First-principles data

r2SCAN predicts that RuS6Ta3 [P6322] has a DOS at E_F with SOC of 0.36 per eV per atom and an E_coh (SOC) of 5.76 eV per atom.

LDA gives 1T-PtS2 [P-3m1] (+3% biaxial strain in the (10-10) plane, other dimensions held) a lowest q = 0 optical phonon frequency ν_opt (minus sign if imaginary) of 285.5 cm^-1.

r2SCAN gives a S dopant on a F site in F6MgMnTl2 [Fm-3m] (1 in every 18 substituted) an average distance from the dopant site to its 2 nearest neighbors of 2.508 Å and a volumetric strain based on volume per atom of 3.487 %.

r2SCAN predicts that Ag3RhSr4 [Pmm2] has an ε_1 at 633 nm of -3.9 and an ε_2 at 633 nm of 14.

r2SCAN predicts that RhTa2W [P4/mmm] has an electric field gradient V_zz at Ta of -12.1 ×10²¹ V/m², a Ta-site field-gradient asymmetry parameter of 0.86, a magnitude of the Ta quadrupole coupling constant of 931 MHz, a highest NQR transition frequency for Ta of 184 MHz, an electric field gradient V_zz at W of -19.9 ×10²¹ V/m² and a W-site field-gradient asymmetry parameter of 0.00.

r2SCAN+U predicts that Cr2Na3O6V [C2/m] has an effective density of states in the valence band at room temperature of 1e+20 per cm³, an energy offset ΔE to the next same-spin valence band of 0.16 eV and an energy separation between the spin-up and spin-down valence-band maxima of 0.78 eV.

r2SCAN predicts that NiAl4 [P3121] has an average DOS within approximately ±0.4 eV of the Fermi level of 0.332 states/eV per atom.

r2SCAN + spin-orbit coupling predicts that L10 NiCu [P4/mmm] has a Ni orbital moment for magnetization along the c axis of 0.031 μB, a Cu orbital moment for magnetization along the c axis of 0.003 μB, an orbital contribution to the Ni magnetic moment with spins oriented along the a axis of 0.035 μB and an orbital contribution to the Cu magnetic moment with spins oriented along the a axis of 0.002 μB.

r2SCAN+U predicts that Sr2PuRuO6 [P21/c] has a mean Bader atomic volume of strontium of 16.4 Å³, a mean Bader atomic volume of plutonium of 15.5 Å³, a mean Bader atomic volume of ruthenium of 10.7 Å³ and a mean Bader atomic volume of oxygen of 13.3 Å³.

Boltzmann equation in r2SCAN gives Pt2Sm5Te2 [Cmcm] (temperature: 300) a mean phonon Γ/ω at room temperature (r2SCAN BTE) of 1.96 % and a wave-like tunneling fraction of the lattice thermal conductivity at room temperature from the Boltzmann transport equation with r2SCAN of 14.85 %.

r2SCAN gives Ag4Al3Zn [I4/mmm] a CIE L* of 90, an a* (CIELAB colour) of 1, a b* value of 3 and a CIELAB chroma C* of 4.

r2SCAN predicts that FHKRb [R3m] has an energy above the ground-state hull of 15 meV per atom, an atomization energy per atom of 2.78 eV per atom and a D_calc of 2.69 g/cm3.